Simulation summary

SrCaAg2 (space group P4/mmm) by r2SCAN => ħω_p (intraband, unscreened) 5.72 eV, smallest principal Drude plasma energy ħω_p 5.50 eV, ħω of the lowest plasmon 7.12 eV, quasi-static Q_LSPR (−ε1/ε2) at 633 nm 0.23, solar absorptivity of the opaque material 35 %, T_vis of a 10 nm film 42 %
Hf3Ni4Ge4 (space group Immm) by r2SCAN => ħω_p (intraband, unscreened) 2.23 eV, smallest principal Drude plasma energy ħω_p 1.39 eV, ħω of the lowest plasmon 18.89 eV, solar absorptivity of the opaque material 48 %, T_vis of a 10 nm film 23 %, hyperbolic window width 0.00 eV
Sc2CoNi3 (space group R-3m) by r2SCAN => ħω_p (intraband, unscreened) 3.41 eV, smallest principal Drude plasma energy ħω_p 3.34 eV, ħω of the lowest plasmon 9.90 eV, quasi-static Q_LSPR (−ε1/ε2) at 633 nm 0.38, solar absorptivity of the opaque material 36 %, T_vis of a 10 nm film 21 %
Li5Au5Ge2 (space group R-3m) by r2SCAN => ħω_p (intraband, unscreened) 4.64 eV, smallest principal Drude plasma energy ħω_p 2.79 eV, ħω of the lowest plasmon 10.52 eV, quasi-static Q_LSPR (−ε1/ε2) at 633 nm 0.37, solar absorptivity of the opaque material 39 %, T_vis of a 10 nm film 29 %
Ca5Rh3 (space group P63/mcm) by r2SCAN => ħω_p (intraband, unscreened) 2.79 eV, smallest principal Drude plasma energy ħω_p 1.54 eV, ħω of the lowest plasmon 5.63 eV, quasi-static Q_LSPR (−ε1/ε2) at 633 nm 0.21, solar absorptivity of the opaque material 44 %, T_vis of a 10 nm film 36 %
Y4Se3S2 (space group C2/m) by r2SCAN+rVV10 => ħω_p (intraband, unscreened) 3.43 eV, smallest principal Drude plasma energy ħω_p 2.96 eV, ħω of the lowest plasmon 1.75 eV, spectral width of the transmission window above the plasmon 1.43 eV, solar absorptivity of the opaque material 59 %, T_vis of a 10 nm film 90 %
Ag6In (space group R-3) by r2SCAN => ħω_p (intraband, unscreened) 7.94 eV, smallest principal Drude plasma energy ħω_p 7.78 eV, quasi-static Q_LSPR (−ε1/ε2) at 633 nm 3.8, solar absorptivity of the opaque material 15 %, T_vis of a 10 nm film 47 %, hyperbolic window width 0.00 eV
SmIrSb (space group Pnma) by r2SCAN => ħω_p (intraband, unscreened) 3.51 eV, smallest principal Drude plasma energy ħω_p 2.82 eV, ħω of the lowest plasmon 16.55 eV, solar absorptivity of the opaque material 51 %, T_vis of a 10 nm film 36 %, hyperbolic window width 0.00 eV
Hf3Zr3GeSb2 (space group P-62m) by r2SCAN => ħω_p (intraband, unscreened) 1.80 eV, ħω of the lowest plasmon 17.65 eV, quasi-static Q_LSPR (−ε1/ε2) at 633 nm 0.05, solar absorptivity of the opaque material 45 %, T_vis of a 10 nm film 22 %, hyperbolic window width 0.00 eV
BaMgZn2Si2 (space group P-3m1) by r2SCAN => ħω_p (intraband, unscreened) 2.34 eV, smallest principal Drude plasma energy ħω_p 2.09 eV, ħω of the lowest plasmon 12.03 eV, solar absorptivity of the opaque material 52 %, T_vis of a 10 nm film 18 %, hyperbolic window width 0.00 eV
LaYMgAg (space group F-43m) by r2SCAN => ħω_p (intraband, unscreened) 3.50 eV, ħω of the lowest plasmon 4.55 eV, spectral width of the transmission window above the plasmon 0.00 eV, quasi-static Q_LSPR (−ε1/ε2) at 633 nm 0.34, solar absorptivity of the opaque material 43 %, T_vis of a 10 nm film 38 %
ZrNbMo (space group I4mm) by r2SCAN => ħω_p (intraband, unscreened) 5.13 eV, smallest principal Drude plasma energy ħω_p 4.06 eV, ħω of the lowest plasmon 10.28 eV, solar absorptivity of the opaque material 36 %, T_vis of a 10 nm film 14 %, hyperbolic window width 0.00 eV